First-principles data

Ti5P3 (space group Pnma) by r2SCAN => magnetic moment 0.00 μB per formula unit
RhAuSn4 (space group P4/mmm) by r2SCAN => net moment per formula unit 0.00 μB
Ag2GeTe2S (space group Cmc21) by r2SCAN+rVV10 => magnetic moment 0.00 μB per formula unit
TiPbCSn (space group P3m1) by RPBE (remark: another spin order may be lower) => total spin moment per formula unit 1.10 μB
Mn3TiN3 (space group P4/nmm) by r2SCAN => total magnetic moment 1.43 μB/formula unit
LiCuSb (space group P-6m2) by r2SCAN => net moment per formula unit 0.00 μB
Co2ZrWO8 (space group Amm2) by HSE06 (remark: not the ground state) => net moment per formula unit 8.00 μB
Cs2MnCl5 (space group I4mm) by r2SCAN+U+rVV10 => total magnetic moment per formula unit 4.0 μB
MnNbAl (space group P63/mmc) by r2SCAN (remark: another spin order may be lower) => total spin moment 2.67 μB per formula unit
Mg3IrPd2 (space group Cmmm) by r2SCAN => net moment per formula unit 0.00 μB
SrO2 (space group I4/mmm) by r2SCAN => total magnetic moment 0.00 μB/formula unit
CsOs2O6 (space group Fd-3m) by RPBE => net magnetic moment 0.00 μB per formula unit